Calculated properties

compound, symmetry, theory, remark, top zone-centre optical mode [cm⁻¹]
KHoTi2O6, C2/m, r2SCAN, without LO-TO splitting, 825